Ca3Ta3NbN8 (space group R-3m, No. 166) was studied in r²SCAN, where its states at the Fermi level per eV per atom of its element (Ca 3d) equals 0.14, its states at the Fermi level per eV per atom of its element (Ta 5d) equals 0.50, its states at the Fermi level per eV per atom of its element (Nb 4d) equals 0.40 and its states at the Fermi level per eV per atom of its element (N 2p) equals 0.096.
Sr2GaO3Br (space group P4/nmm, No. 129) was studied in r2SCAN+rVV10, where its mean Bader basin volume (Sr) equals 16.4 Å³, its mean Bader basin volume (Ga) equals 7.7 Å³, its mean Bader basin volume (O) equals 13.8 Å³ and its mean Bader basin volume (Br) equals 33.7 Å³.